DFT results

Formula  Space group  System  Functional  Result
Ca3SeO10Te2  P2_1  at 300 K  DFT (r2SCAN)  lattice thermal conductivity 0.88 W/(m K); isotopically pure lattice thermal conductivity 0.88 W/(m K); lattice thermal conductivity in 100 nm grains 0.83 W/(m K); lattice thermal diffusivity 0.43 mm²/s; isochoric heat capacity 2.06 MJ/(m³ K); heat capacity weighted anharmonic linewidth percent of frequency 6.3
Sc2SrSi3O10  P2_1/m  at 300 K  DFT (r2SCAN)  lattice thermal conductivity (a) 5.9 W/(m K); lattice thermal conductivity (b) 4.4 W/(m K); lattice thermal conductivity (c) 5.7 W/(m K)